Simulation summary

* Zn3Pt4Mg2 (C2/m, No. 12): r²SCAN conventional cell volume 266.2 Å³, number of atoms in the cell 18